Calculated properties

Crystal & Symmetry & System & Method & Lowest antisite pair formation energy [eV] \\
\hline
FePt$_{2}$Zn & P4/mmm & elements: metals & r²SCAN & 0.21 \\
Sc$_{2}$Fe$_{3}$Si & P6$_{3}$/mmc & - & r²SCAN & 1.25 \\